## GaSb4F13 in I-4
HSE06 hybrid DFT results
theoretical energy band gap: 5.78 eV

## YAG (YAG) in Ia-3d
HSE06 hybrid DFT results
theoretical energy band gap: 6.29 eV
lab value: optical gap = 6.2 eV (garnet, approximate, ultraviolet absorption)

## potassium selenocyanate in P21/c
HSE06 hybrid DFT results
theoretical energy band gap: 4.95 eV

## PdNi4Hf in F-43m
r2SCAN meta-GGA results
theoretical energy band gap: 0.00 eV

## Ni7UO16B4 in Pnnm
r²SCAN+U results
theoretical energy band gap: 1.10 eV

## PtK2P2 in Cmcm
SCAN results
theoretical energy band gap: 0.70 eV

## In4AlP2Sb3 in C2
HSE06 hybrid DFT results
theoretical energy band gap: 0.90 eV

## thiourea phase V (CH4N2S), P = 6 GPa
rVV10 results
theoretical energy band gap: 2.76 eV